{"formula": "Au5Cu3", "sg": "Cmmm, no. 65", "xc": "r2SCAN meta-GGA", "L*": 82, "a* (CIELAB colour)": 2, "CIE 1976 b* coordinate": 12, "C* value in CIELAB color space": 12}
{"formula": "non-crystalline SiBaAlBOxNy (Si:Ba:Al:B = 84:6:5:5, O:N = 78:22)", "xc": "r²SCAN+rVV10", "remark": "a learned potential made the glass", "average Born dynamical charge of aluminum [e]": 2.66, "average Born dynamical charge of boron [e]": 2.01, "average Born dynamical charge of barium [e]": 2.59, "average Born dynamical charge of nitrogen [e]": -1.99, "average Born dynamical charge of oxygen [e]": -1.71, "average Born dynamical charge of silicon [e]": 3.13}